Crystal, Symmetry, Case, Method, Poisson's ratio (Hill average), Longitudinal speed of sound in a polycrystal [km/s], Transverse speed of sound in a polycrystal [km/s], Elastic Debye temperature [K]
KN₂P, #227, -, DFT (PBEsol), 0.251, 9.987, 5.761, 812.8
AlNbRh₄, #216, at the lattice parameters of NbCo₄Al, DFT (PBEsol), 0.366, 8.419, 3.868, 570.4
AlBaO₃, #221, at the lattice parameters of BaInO₃, DFT (PBEsol), 0.243, 4.391, 2.558, 344.3